First-principles data

monoclinic Ba3BiO6 (space group P21/c) by r²SCAN => DOS at E_F with SOC 0.40 per eV per atom
tetragonal Pt2AgSn (space group P4/mmm) by r²SCAN => DOS at E_F with SOC 0.33 per eV per atom
trigonal MnPtIrO6 (space group P-31c) by r2SCAN+U => DOS at E_F with SOC 0.22 per eV per atom
trigonal Hf2Pd4ZnAl (space group P-3m1) by r²SCAN => DOS at E_F with SOC 0.58 per eV per atom
orthorhombic Cu2SiTe3 (space group Imm2) by r2SCAN+rVV10 => DOS at E_F with SOC 0.12 per eV per atom
tetragonal V5Ru4Ir (space group P4/mmm) by r²SCAN => DOS at E_F with SOC 0.93 per eV per atom, E_coh (SOC) 5.70 eV per atom
monoclinic Mo3Ni2Pt4 (space group C2/m) by r²SCAN => DOS at E_F with SOC 0.81 per eV per atom
Hf4Al11Si (space group Pmmm) by r²SCAN => DOS at E_F with SOC 0.31 per eV per atom, E_coh (SOC) 4.68 eV per atom